First-principles data

At the LAK level, Au2KPO4 (I-42m, #121) shows a density of states within about 0.2 eV of the Fermi level of 0.049 states/eV per atom.
At the DFT (PBEsol) level, Ni4Sn3Bi (Cm) shows a density of states within about 0.2 eV of the Fermi level of 0.496 states/eV per atom.
At the DFT (r2SCAN) level, Pt2RhFe5 (I4/mmm, #139) ((001) plane strained biaxially by +2%, remaining dimensions unchanged) shows a density of states within about 0.2 eV of the Fermi level of 0.839 states/eV per atom, a spin polarisation near the Fermi level of -67.32 % and a largest spin moment on one atom of 3.123 μB.
According to DFT (r2SCAN), CrTi4N5 (I4/mmm, #139) (remark: not the ground state) has a density of states within about 0.2 eV of the Fermi level of 0.352 states/eV per atom, a spin polarisation near the Fermi level of -12.87 % and a largest spin moment on one atom of 2.413 μB.
At the hybrid DFT (HSE06) level, a (11-20)-oriented Pt3Co surface (R-3m, #166) (slab thickness = 5.4 Å) shows a density of states within about 0.2 eV of the Fermi level of 0.366 states/eV per atom, a spin polarisation near the Fermi level of -35.84 % and a largest spin moment on one atom of 2.490 μB.
At the DFT (PBEsol) level, RuNiAgAl2 (I4mm) shows a density of states within about 0.2 eV of the Fermi level of 0.397 states/eV per atom, a shear modulus (Hill average) of 81.81 GPa, a Young's modulus (Hill average) of 210.8 GPa, an elastic constant C11 of 261.8 GPa, an elastic constant C12 of 126.2 GPa and an elastic constant C13 of 126.0 GPa.
According to DFT (PBEsol), Mo2Co5Rh (Amm2) (+2% biaxial strain in the (010) plane) has a density of states within about 0.2 eV of the Fermi level of 0.790 states/eV per atom, a spin polarisation near the Fermi level of -0.80 %, a largest spin moment on one atom of 0.544 μB, an energy relative to the unstrained cell of 15.01 meV/atom and a mean in-plane stress, positive in tension of 10.26 GPa.
According to hybrid DFT (HSE06), ZnCdZrSc (P4mm, #99) has a density of states within about 0.2 eV of the Fermi level of 0.522 states/eV per atom and a mean Fermi velocity of 3.524 10⁵ m/s.